Simulation summary

compound & symmetry & theory & number of 3p electrons per potassium atom in filled states & occupied K 3p band center relative to the valence band maximum [eV] & number of 6s electrons per lead atom in filled states & occupied Pb 6s band center relative to the valence band maximum [eV] & number of 6p electrons per lead atom in filled states & number of 6d electrons per uranium atom in filled states \\
\hline
K$_2$Pb$_2$Se$_6$U & #12 & r2SCAN+rVV10 & 6.0 & -13.35 & 1.9 & -6.62 & 1.6 & 2.9 \\